crystal, space group, system, functional, electronic heat capacity coefficient γ [mJ/(mol K²)]
FeIr2Co, No. 59, (001)-plane biaxial strain: +1%, PBEsol+DMFT, 38.200
ScZrRuCo, No. 99, "(110)-oriented surface, film thickness 9.0 Å", PBEsol+DMFT, 9.628